| crystal | symmetry | case | theory | result |
|---|---|---|---|---|
| AlCoLa₂O₆ | R3̄ | at 300 kelvin | r2SCAN+U | κ_lat 5.6 W/m·K; isotopically pure κ_ph 5.6 W/m·K; lattice thermal conductivity at a grain size of 100 nm 4.8 W/m·K; phonon thermal diffusivity D_ph 1.9 mm²/s; C_V per unit volume 2.91 MJ/(m³ K); anharmonic linewidth/frequency (heat-capacity-weighted, %) 2.2 |
| GaZnBa | P6̄m2 | - | r2SCAN | ε_2^inter(3 eV) 6.9; ε_2^inter(5 eV) 5.8 |
| Ca13Pd2 | P-1 | - | r2SCAN | volume 38.9 Å³/atom |
| AlFe₅ | Cmmm | - | r2SCAN | volume 12.0 Å³/atom |
| C17H16N4S | P-1 | - | r2SCAN | E_g (r2SCAN, no SOC) 1.90 eV |
| CaMg3SiN4 | I41/a | Mg on Ca's site, in the growth that favours it most | r2SCAN with HSE06 band edges | charge-state 0 formation energy (E_F at the VB maximum) 0.88 eV; charge-state -1 formation energy (E_F at the VB maximum) 4.72 eV; charge-state -2 formation energy (E_F at the VB maximum) 9.12 eV |
| AgLaSrTe₃ | Pnma | - | r2SCAN+rVV10 | electric field gradient V_zz at Ag -2.13 ×10²¹ V/m²; η of the EFG at Ag 0.57; electric field gradient V_zz at Sr -2.10 ×10²¹ V/m²; η of the EFG at Sr 0.24; magnitude of C_Q(Sr) 15.5 MHz; highest Sr NQR frequency 2.57 MHz |
| Bi₃Sr₂ | Pnna | - | HSE06 + spin-orbit coupling | Seebeck coefficient along c at zero doping and T = 300 K -5 μV K⁻¹; Seebeck coefficient along c at zero doping and T = 600 K -9 μV K⁻¹; Seebeck coefficient along c at zero doping and T = 900 K -12 μV K⁻¹ |
| VFeBeAl | F-43m | - | HSE06 | calculated energy gap 0.73 eV |
| AlZnY | Ima2 | - | r2SCAN | electric field gradient V_zz at Al 1.21 ×10²¹ V/m²; η of the EFG at Al 0.60; magnitude of C_Q(Al) 4.27 MHz; highest Al NQR frequency 1.21 MHz |
| SrBa₅ | Cm | - | r2SCAN | shortest Ba–Ba distance 4.43 Å; Ba–Sr nearest-neighbor distance 4.45 Å |
| NaPdO6Br | P312 | - | GW (G₀W₀@HSE06) | calculated minimum vertical band gap 4.070 eV |